Na4 Ni1 O4 (P-1, No. 2) | a learned potential, quasi-harmonic to first order, at constant pressure, on a structure that the potential relaxed and DFT didn't | heat capacity at constant pressure at 300 K by a learned potential 194.4 J/(mol K)
B2 Mg1 S4 (Imma, No. 74) | a learned potential, quasi-harmonic to first order, at constant pressure, without any electrons' part, on a structure that the potential relaxed and DFT didn't | heat capacity at constant pressure at 300 K by a learned potential 130.9 J/(mol K)
B1 C2 Sc2 (I4/mmm, No. 139) | a learned potential, quasi-harmonic to first order, at constant pressure, without any electrons' part, on a structure that the potential relaxed and DFT didn't | heat capacity at constant pressure at 300 K by a learned potential 87.0 J/(mol K)
F2 O12 Y8 (C2/m, No. 12) | a learned potential, quasi-harmonic to first order, at constant pressure, without any electrons' part, on a structure that the potential relaxed and DFT didn't | heat capacity at constant pressure at 300 K by a learned potential 447 J/(mol K)
Ba2ZnTeO6 (Fm-3m) | a learned potential, quasi-harmonic to first order, at constant pressure, on a structure that the potential relaxed and DFT didn't | heat capacity at constant pressure at 300 K by a learned potential 205 J/(mol K)
Sr6Mg23Bi (Fm-3m) | a learned potential, quasi-harmonic to first order, at constant pressure, on a structure that the potential relaxed and DFT didn't | heat capacity at constant pressure at 300 K by a learned potential 735 J/(mol K)
Co6 Fe1 (R-3, No. 148) | a learned potential, quasi-harmonic to first order, at constant pressure, without any electrons' part, on a structure that the potential relaxed and DFT didn't | heat capacity at constant pressure at 300 K by a learned potential 165.9 J/(mol K)
β-HfB2O5 | a learned potential, quasi-harmonic to first order, at constant pressure, without any electrons' part, on a structure that the potential relaxed and DFT didn't | heat capacity at constant pressure at 300 K by a learned potential 108.8 J/(mol K)